Crystal  Symmetry  Method  La 5d orbital occupancy per atom  Centroid of the occupied La 5d PDOS (E_F = 0) [eV]  La 4f orbital occupancy per atom  Centroid of the occupied La 4f PDOS (E_F = 0) [eV]  Ni 3d orbital occupancy per atom  Centroid of the occupied Ni 3d PDOS (E_F = 0) [eV]
La6Ni2Ir  P2_1/c  r2SCAN meta-GGA  2.2  -1.67  0.2  -1.71  8.8  -1.97